Computed values

Compound  Symmetry  Case  Method  Remark  Result
ZnAg2GeSe4  I-4, tetragonal  substitutional thulium on the silver site, 2c site (0, 0.5, 0.25)  r2SCAN with HSE06 band edges  further charges may be stable; 4f levels left out  transition level above valence band (+2/0) 1.04 eV; transition level below conduction band (+2/0) 0.22 eV
stannite Ag2CdSnS4  -  missing S atom (v_S)  DD-RSH-CAM  -  transition level above valence band (+2/0) 0.61 eV; transition level below conduction band (+2/0) 1.13 eV
KNdS2  No. 166  F dopant on a S site (F_S)  HSE06 hybrid DFT  4f levels left out  transition level above valence band (+1/0) 3.07 eV; transition level below conduction band (+1/0) 0.06 eV
Te2SO7  Pmn21  C on O's site, site 2a at 0 0.36 0.78  r2SCAN+rVV10 with HSE06 band edges  The perfect crystal gains by a distortion that a defect or a carrier set off in another calculation, so it is probably unstable at 0 K, and these numbers are for the undistorted form  transition level above valence band (-1/-2) 2.44 eV; transition level below conduction band (-1/-2) 2.01 eV